Computed values

Q: What does r2SCAN+rVV10 give for the strontium bismuth phosphide Sr6Bi3P (P21/c)?
A: The mean Bader effective charge QB of Sr is 1.38 e, the mean Bader effective charge QB of Bi is -2.06 e and the mean Bader effective charge QB of P is -2.14 e.

Q: What does r²SCAN give for the titanium manganese gallium carbide TiMn2GaC2 (P63/mmc)?
A: The mean Bader effective charge QB of Ti is 1.70 e, the mean Bader effective charge QB of Mn is 0.87 e, the mean Bader effective charge QB of Ga is -0.30 e and the mean Bader effective charge QB of C is -1.57 e.

Q: What does r²SCAN give for ordered AuSb0.5As0.5 (R-3m)?
A: The mean Bader effective charge QB of Au is -0.38 e, the mean Bader effective charge QB of Sb is 0.65 e and the mean Bader effective charge QB of As is 0.10 e.

Task: estimate the r²SCAN result for Tb3AlC (Pm-3m).
Answer: mean Bader effective charge QB of Tb 1.43 e, mean Bader effective charge QB of Al -2.09 e and mean Bader effective charge QB of C -2.19 e